Calculated properties

With r2SCAN meta-GGA, we obtain for Mg3Au2In (#123) a bandwidth of hyperbolic dispersion of 0.00 eV and an average interband contribution to Im(ε) in the 800–2500 nm range of 51.